delafossite AgInO2, interstitial indium (In_i)
functional: r2SCAN with HSE06 band edges
remark: further charges may be stable
E_ZPL (electron capture, initial charge +2): 1.11 eV
relaxation energy E_rel (electron capture, initial charge +2): 0.23 eV
⟨ħω⟩ (e⁻ capture, initial q = +2): 42 meV
lower-bound Huang-Rhys factor for capture of an electron by the defect with charge +2: 5.5
classical electron capture barrier for charge state +2: 0.84 eV
free-to-bound emission peak (radiative electron capture, initial q = +2): 0.88 eV

trigonal Ra3CoNb2O9 (P-3m1)
functional: r2SCAN+U shifted to the HSE06 gap
ordinary index no at 589 nm (E ⊥ c): 2.26
index of refraction for c-polarized light (589 nm): 2.23

cubic TaVMoIr (F-43m)
functional: PET-OMat-S (machine-learned potential)
compression modulus: 239 GPa

orthorhombic Nb2RuIrO8 (Imm2), biaxial ε∥ = +0.5%, (001) plane
functional: LDA
calculated band gap Eg: 0.00 eV

tetragonal SrAgAlGe2 (I-4m2)
functional: r2SCAN
maximum ρλ over the transport axes: 23.3 ×10⁻¹⁶ Ω m²

Hf6FeGa2 (P-62m), (0001) surface, ending in half a plane of Hf3Fe over Hf3Ga2
functional: r2SCAN
perpendicular relaxation of the outermost hafnium atoms away from the slab's central plane: -0.25 Å
perpendicular relaxation of the outermost iron atoms away from the slab's central plane: -0.05 Å

orthorhombic Ba2GaSb2 (Ibam)
functional: r2SCAN+rVV10
lightness (L*): 67
a* value: -1
CIE b*: -1
CIELAB chroma: 2

monoclinic LiCa2Ge2 (C2/m)
functional: r2SCAN
ρ_calc: 3.36 g/cc
energy above the convex hull of competing phases: 20 meV atom⁻¹
crystal binding energy relative to isolated atoms: 3.34 eV/atom
DOS at the Fermi level: 0.37 per eV per atom

Bi2Ge2S5 (P-3m1)
functional: r2SCAN+SOC
remark: The undoped crystal's own electrons and holes change the coefficient by 10 μV/K or more up to 10¹⁹ per cm³ at 600 K and up to 10²⁰ at 900 K, and the second set's often at heavier doping and lower temperature too. Those values hang on the gap, and on giving electrons and holes the same relaxation time. r2SCAN usually makes a gap too narrow. HSE06 gives these bands a gap of 0.62 eV
intrinsic c-axis thermopower at 300 K: 610 μV K⁻¹
intrinsic c-axis thermopower at 600 K: 476 μV K⁻¹
intrinsic c-axis thermopower at 900 K: 384 μV K⁻¹

tetragonal CoPt4 (I4/m)
functional: PBEsol
net spin moment: 0.57 μB per atom

ScPtP (Pnma), electrons
functional: HSE06+SOC
maximum power factor divided by relaxation time at 300 K: 3.4 ×10¹⁰ W/(m K² s)
maximum power factor divided by relaxation time at 600 K: 9.4 ×10¹⁰ W/(m K² s)
maximum power factor divided by relaxation time at 900 K: 15 ×10¹⁰ W/(m K² s)

triclinic Ba2ZnSc(BO3)3 (P-1), n-type conduction
functional: HSE06+SOC
S at carrier concentration 1e+18 cm⁻³ and T = 300 K: -429 μV K⁻¹
S at carrier concentration 1e+19 cm⁻³ and T = 300 K: -237 μV K⁻¹
S at carrier concentration 1e+20 cm⁻³ and T = 300 K: -87 μV K⁻¹
S at carrier concentration 1e+21 cm⁻³ and T = 300 K: -7 μV K⁻¹